TiNb2S4 [C2/m, monoclinic] by r2SCAN meta-GGA => μ_Ti 0.78 μB
Ga2SiN3 [C2/m, monoclinic] by r2SCAN meta-GGA => calculated minimum vertical gap between the valence and conduction bands 3.34 eV